Simulation summary

r²SCAN with HSE06 band edges run on LaY7O12 (space group C2/c), interstitial yttrium, defect formation energy minimized over growth conditions (remark: further charges may be stable) finished: ΔEf(q = -3) with the Fermi energy at the VBM = 20.26 eV
r²SCAN with HSE06 band edges run on Ge3N4 (space group P31c), silicon-for-nitrogen substitution, Wyckoff position 6c at (0.0, 0.68, 0.04), chemical potentials set by the host's decomposition phases finished: ΔEf(q = +1) with the Fermi energy at the VBM = 5.03 eV, ΔEf(q = 0) with the Fermi energy at the VBM = 7.10 eV, ΔEf(q = -1) with the Fermi energy at the VBM = 9.34 eV
r²SCAN+rVV10 with HSE06 band edges run on Zn3Te2Se (space group Cc), Te on Se's site, in the growth that favours it most finished: ΔEf(q = 0) with the Fermi energy at the VBM = 0.03 eV
r²SCAN with HSE06 band edges run on 2H-BaNiO3 (space group P6_3/mmc), nitrogen-for-oxygen substitution, defect formation energy minimized over growth conditions finished: ΔEf(q = +1) with the Fermi energy at the VBM = 2.09 eV, ΔEf(q = 0) with the Fermi energy at the VBM = 3.31 eV, ΔEf(q = -1) with the Fermi energy at the VBM = 5.87 eV